Simulation summary

CuAlTe2 (I-42d) by r2SCAN, of the electrons alone, at long wavelengths → double refraction 0.008, index of refraction 2.929; vs measured: refractive index = 3.3 (chalcopyrite)
CaRaF₄ (#36) by r2SCAN, of the electrons alone, at long wavelengths → double refraction 0.022, index of refraction 1.496
strontium tellurate (#60) by r2SCANh, of the electrons alone, at long wavelengths → double refraction 0.108, index of refraction 1.735
lead zirconium oxide (#148) by r2SCANh, of the electrons alone, at long wavelengths → double refraction 0.140, index of refraction 2.053; vs measured: PbZrO3 (Pbam): refractive index = 2.2 (at 589 nm, greatest principal value)